Computed values

B3PAs2 (Imm2) / r2SCAN / unit cell volume (12 atoms): 155.7 Å³